compound, symmetry, theory, conventional cell volume [Å³], number of atoms in the cell
TiS, I41md, PBEsol, 114.2, 8